AgGaS4Si in I-4, tetragonal
functional: r2SCAN
energy above the convex hull: 0.0 meV/atom
atomization energy per atom: 3.86 eV per atom
mass density: 3.58 g/cm3